First-principles data

compound; symmetry; functional; remark; magnetization M [μB/atom]
SrSeBr; P21/c; DFT (r2SCAN); -; 0.00
Ni2IrZn2; C2/m; DFT (r2SCAN); the magnetic order is undecided; 0.16
RbLiZnO2; No. 119; DFT (r2SCAN); -; 0.00
Ba2Ti2SiO8; Pc; PBE0; -; 0.00
LaSF; P4/nmm; DFT (r2SCAN); -; 0.00
LaZrSbO6; No. 149; DFT (r2SCAN); -; 0.00
SrZnSbF; No. 129; hybrid DFT (HSE06); -; 0.00
Eu3MgSi2O8; No. 14; DFT (r2SCAN); the magnetic order is undecided; 1.50
K5CdP; No. 187; DFT (r2SCAN); -; 0.00
MgZnS2; R-3m; HSEsol; -; 0.00
Y4Ir3Cl2; No. 139; r2SCAN+rVV10; -; 0.00
Y2PtAs; No. 63; r2SCAN+rVV10; -; 0.00
Ba3In2O5F2; No. 139; hybrid DFT (HSE06); -; 0.00
Na5LiAl2F12; No. 146; DFT (r2SCAN); -; 0.00
RhTe3; No. 58; r2SCAN+D4; -; 0.00
CaCo2Zn3; No. 191; DFT (PBE); -; 0.00
KCu3Cd(CN)6; No. 146; DFT (r2SCAN); -; 0.00
Ni3Ir5; No. 115; DFT (r2SCAN); -; 0.00
Li2MgF4; No. 65; DFT (r2SCAN); -; 0.00
ZnPtTe2Br2; No. 156; r2SCAN+rVV10; -; 0.00
K2AuAs; No. 15; DFT (r2SCAN); -; 0.00
ScCo2Ge; Fm-3m; DFT (r2SCAN); -; 0.00
Li2ZnMo2N4; No. 186; DFT (r2SCAN); -; 0.00
FeF3; No. 20; r2SCAN+U; -; 0.00